First-principles data

Crystal; Space group; Case; Theory; Remark; Result
CaBi2O6; P-31m; holes; r²SCAN + SOC; The holes are so heavy that they may hop rather than move in bands, which the calculation assumes; "maximum PF/τ at 300 K 19 ×10¹⁰ W/(m K² s); maximum PF/τ at 600 K 25 ×10¹⁰ W/(m K² s); maximum PF/τ at 900 K 27 ×10¹⁰ W/(m K² s)"
CdC2O2N2H6I2; P-1; holes; r²SCAN + SOC; -; "maximum PF/τ at 300 K 20 ×10¹⁰ W/(m K² s); maximum PF/τ at 600 K 27 ×10¹⁰ W/(m K² s); maximum PF/τ at 900 K 30 ×10¹⁰ W/(m K² s)"
HfTi2Ni2Pd2As4; Pm; holes; r²SCAN + SOC; The undoped crystal's own electrons and holes change the coefficient by 10 μV/K or more up to 10²⁰ per cm³ at 300 K, up to 10²¹ at 600 K and up to 10²¹ at 900 K, and the second set's often at heavier doping and lower temperature too. Those values, of which some even have their sign reversed, hang on the overlap, and on giving electrons and holes the same relaxation time. r2SCAN can close a real gap. HSE06 gives these bands no gap; "maximum PF/τ at 300 K 6.9 ×10¹⁰ W/(m K² s); maximum PF/τ at 600 K 6.0 ×10¹⁰ W/(m K² s); maximum PF/τ at 900 K 3.2 ×10¹⁰ W/(m K² s)"
SrAg6F8; R-3; holes; HSE06 + SOC; The holes are so heavy that they may hop rather than move in bands, which the calculation assumes; "maximum PF/τ at 300 K 2.6 ×10¹⁰ W/(m K² s); maximum PF/τ at 600 K 4.1 ×10¹⁰ W/(m K² s); maximum PF/τ at 900 K 5.3 ×10¹⁰ W/(m K² s)"
Ag2SnTeSe2; Cmc21; electrons; r²SCAN + SOC; The undoped crystal's own electrons and holes change the coefficient by 10 μV/K or more up to 10¹⁸ per cm³ at 600 K and up to 10¹⁹ at 900 K, and the second set's often at heavier doping and lower temperature too. Those values hang on the gap, and on giving electrons and holes the same relaxation time. r2SCAN usually makes a gap too narrow. HSE06 gives these bands a gap of 0.63 eV; "max. power factor/τ (Seebeck magnitude ≥ 100 μV/K, T = 600 K) 2.3 ×10¹⁰ W/(m K² s); max. power factor/τ (Seebeck magnitude ≥ 100 μV/K, T = 900 K) 5.3 ×10¹⁰ W/(m K² s)"
ZrSnO4; C2/c; electrons; r²SCAN + SOC; -; "maximum PF/τ at 300 K 9.2 ×10¹⁰ W/(m K² s); maximum PF/τ at 600 K 22 ×10¹⁰ W/(m K² s); maximum PF/τ at 900 K 38 ×10¹⁰ W/(m K² s)"
CuMg14AlO16; Pmmm; electrons; r²SCAN + SOC; -; "maximum PF/τ at 300 K 2.6 ×10¹⁰ W/(m K² s); maximum PF/τ at 600 K 7.0 ×10¹⁰ W/(m K² s); maximum PF/τ at 900 K 13 ×10¹⁰ W/(m K² s)"
ZnSnTeO6; P321; electrons; HSE06 + SOC; -; "maximum PF/τ at 300 K 2.2 ×10¹⁰ W/(m K² s); maximum PF/τ at 600 K 6.0 ×10¹⁰ W/(m K² s); maximum PF/τ at 900 K 11 ×10¹⁰ W/(m K² s)"
Ca2MgO3; Immm; electrons; r²SCAN + SOC; -; "max. power factor/τ (Seebeck magnitude ≥ 100 μV/K, T = 300 K) 7.9 ×10¹⁰ W/(m K² s); max. power factor/τ (Seebeck magnitude ≥ 100 μV/K, T = 600 K) 32 ×10¹⁰ W/(m K² s)"
Cu2ZnGeSe4; I-4; electrons; HSE06 + SOC; -; "maximum PF/τ at 300 K 4.2 ×10¹⁰ W/(m K² s); maximum PF/τ at 600 K 13 ×10¹⁰ W/(m K² s); maximum PF/τ at 900 K 24 ×10¹⁰ W/(m K² s)"
BaHgSn; P63/mmc; holes; r²SCAN + SOC; The undoped crystal's own electrons and holes change the coefficient by 10 μV/K or more up to 10²⁰ per cm³ at 300 K, up to 10²⁰ at 600 K and up to 10²⁰ at 900 K, and the second set's often at heavier doping and lower temperature too. Those values, of which some even have their sign reversed, hang on the overlap, and on giving electrons and holes the same relaxation time. r2SCAN can close a real gap; "maximum PF/τ at 300 K 1.9 ×10¹⁰ W/(m K² s); maximum PF/τ at 600 K 7.9 ×10¹⁰ W/(m K² s); maximum PF/τ at 900 K 17 ×10¹⁰ W/(m K² s)"
MgTa2O6 (magnesium ditantalate); P321; electrons; r²SCAN + SOC; -; "maximum PF/τ at 300 K 9.1 ×10¹⁰ W/(m K² s); maximum PF/τ at 600 K 16 ×10¹⁰ W/(m K² s); maximum PF/τ at 900 K 21 ×10¹⁰ W/(m K² s)"
Bi2WO6 (bismuth tungsten oxide); Aea2; electrons; HSE06 + SOC; -; "maximum PF/τ at 300 K 6.5 ×10¹⁰ W/(m K² s); maximum PF/τ at 600 K 15 ×10¹⁰ W/(m K² s); maximum PF/τ at 900 K 23 ×10¹⁰ W/(m K² s)"
Ag2In2TeS3; C2; holes; r²SCAN + SOC; The undoped crystal's own electrons and holes change the coefficient by 10 μV/K or more up to 10¹⁹ per cm³ at 900 K, and the second set's often at heavier doping and lower temperature too. Those values hang on the gap, and on giving electrons and holes the same relaxation time. r2SCAN usually makes a gap too narrow. HSE06 gives these bands a gap of 1.29 eV; "maximum PF/τ at 300 K 11 ×10¹⁰ W/(m K² s); maximum PF/τ at 600 K 25 ×10¹⁰ W/(m K² s); maximum PF/τ at 900 K 34 ×10¹⁰ W/(m K² s)"
BaZrO3 (barium zirconium oxide); I4/mcm; holes; HSE06 + SOC; -; "maximum PF/τ at 300 K 35 ×10¹⁰ W/(m K² s); maximum PF/τ at 600 K 67 ×10¹⁰ W/(m K² s); maximum PF/τ at 900 K 87 ×10¹⁰ W/(m K² s)"
elpasolite K2NaScF6; Fm-3m; electrons; r²SCAN + SOC; The electrons are so heavy that they may hop rather than move in bands, which the calculation assumes; "maximum PF/τ at 300 K 10 ×10¹⁰ W/(m K² s); maximum PF/τ at 600 K 8.1 ×10¹⁰ W/(m K² s); maximum PF/τ at 900 K 7.3 ×10¹⁰ W/(m K² s)"
KTlO2; R-3m; electrons; HSE06 + SOC; -; "maximum PF/τ at 300 K 2.3 ×10¹⁰ W/(m K² s); maximum PF/τ at 600 K 6.5 ×10¹⁰ W/(m K² s); maximum PF/τ at 900 K 12 ×10¹⁰ W/(m K² s)"
LaAgF4; P4/mmm; electrons; r²SCAN + SOC; -; "maximum PF/τ at 300 K 3.2 ×10¹⁰ W/(m K² s); maximum PF/τ at 600 K 8.8 ×10¹⁰ W/(m K² s); maximum PF/τ at 900 K 16 ×10¹⁰ W/(m K² s)"
Ba(ClO4)2 (barium perchlorate); Fddd; holes; HSE06 + SOC; The holes are so heavy that they may hop rather than move in bands, which the calculation assumes; "maximum PF/τ at 300 K 12 ×10¹⁰ W/(m K² s); maximum PF/τ at 600 K 14 ×10¹⁰ W/(m K² s); maximum PF/τ at 900 K 13 ×10¹⁰ W/(m K² s)"
spinel titanium disulphide; -; electrons; r²SCAN + SOC; The undoped crystal's own electrons and holes change the coefficient by 10 μV/K or more up to 10¹⁹ per cm³ at 300 K, up to 10²⁰ at 600 K and up to 10²⁰ at 900 K, and the second set's often at heavier doping and lower temperature too. Those values, of which some even have their sign reversed, hang on the gap, and on giving electrons and holes the same relaxation time. r2SCAN usually makes a gap too narrow. HSE06 gives these bands a gap of 0.23 eV; "max. power factor/τ (Seebeck magnitude ≥ 100 μV/K, T = 600 K) 12 ×10¹⁰ W/(m K² s); max. power factor/τ (Seebeck magnitude ≥ 100 μV/K, T = 900 K) 27 ×10¹⁰ W/(m K² s)"
Cu2ZnSnSe3S; Cm; electrons; HSE06 + SOC; -; "maximum PF/τ at 300 K 3.2 ×10¹⁰ W/(m K² s); maximum PF/τ at 600 K 11 ×10¹⁰ W/(m K² s); maximum PF/τ at 900 K 21 ×10¹⁰ W/(m K² s)"
NaCl·2H2O; P21/c; holes; HSE06 + SOC; The holes are so heavy that they may hop rather than move in bands, which the calculation assumes; "maximum PF/τ at 300 K 3.9 ×10¹⁰ W/(m K² s); maximum PF/τ at 600 K 4.0 ×10¹⁰ W/(m K² s); maximum PF/τ at 900 K 4.2 ×10¹⁰ W/(m K² s)"
cristobalite-like germanium(IV) selenide; I-42d; holes; HSE06 + SOC; -; "maximum PF/τ at 300 K 16 ×10¹⁰ W/(m K² s); maximum PF/τ at 600 K 37 ×10¹⁰ W/(m K² s); maximum PF/τ at 900 K 49 ×10¹⁰ W/(m K² s)"